Computed values

Calculations on the indium aluminum arsenide InAl$_5$As$_6$ (No. 146) with r2SCAN yield a cell volume (hexagonal axes, Z = 3) of 853.0 Å³.